Computed values

Task: estimate the r²SCAN+D3(BJ)-ATM result for ordered Ba₀.₅Sr₀.₅Cl₂ (R-3m, rhombohedral).
Answer: cell volume per atom 30.3 Å3/atom

Q: What does DFT-PBEsol give for Ca6 Li1 N3 Na2 Se3 (C2/m, monoclinic) (+1.5% (100) biaxial strain)?
A: The cell volume per atom is 19.9 Å3/atom.

Task: estimate the DFT (r2SCAN) result for Mg6 Pd1 Sb2 (P-62m, hexagonal).
Answer: cell volume per atom 21.9 Å3/atom

Task: estimate the DFT (r2SCAN) result for Cd3 Cs4 F12 Na1 (Im-3m, cubic).
Answer: cell volume per atom 17.8 Å3/atom